First-principles data

formula, space group, functional, result
GeIn, No. 221, PBE, conventional cell volume (2 atoms) 46.42 Å³
FeRuO3F2, No. 5, r2SCAN, conventional cell volume 307.7 Å³; number of formula units Z 4
Co2Pt2NiAl intermetallic, No. 12, PBEsol, conventional cell volume 149.9 Å³; number of atoms in the cell 12
Ba6Bi2SbAt3, No. 12, r2SCAN+rVV10, conventional cell volume 1133 Å³; number of atoms in the cell 24
antimonselite (antimony selenide), -, r2SCAN+rVV10, conventional cell volume (20 atoms) 556.0 Å³
magnesium scandium boride (MgScB4), No. 47, LDA, conventional cell volume (6 atoms) 56.28 Å³
sodium vanadium arsenide (Na3VAs2), No. 72, PBE, conventional cell volume 565.2 Å³; number of formula units Z 4
MgCdCu3Al intermetallic, No. 186, PBEsol, conventional cell volume (Z = 2) 172.8 Å³
BaGe2Te5, No. 227, r2SCAN+rVV10, conventional cell volume 4778 Å³; number of formula units Z 16
MgGe3O4, No. 99, rev-vdW-DF2, conventional cell volume 120.7 Å³; number of formula units Z 1
cesium sodium lanthanum phosphide (Cs2NaLaP2), No. 137, r2SCAN, conventional cell volume 416.5 Å³; number of atoms in the cell 12; volume per atom 34.71 Å³
hexagonal cadmium sulfide, -, B3LYP, conventional cell volume 106.5 Å³; number of atoms in the cell 4
Zn3AsS2, Imm2, r2SCAN, conventional cell volume (12 atoms) 243.6 Å³; volume per atom 20.30 Å³
cesium plutonium ruthenium oxide (Cs2Pu3RuO12), No. 12, r2SCAN, conventional cell volume (Z = 2) 634.3 Å³
Sc2Au intermetallic, No. 62, r2SCAN, conventional cell volume (Z = 4) 255.1 Å³
Mg3GeC2N6, No. 12, PET-OMAD-S (machine-learned potential), conventional cell volume 281.6 Å³; number of atoms in the cell 24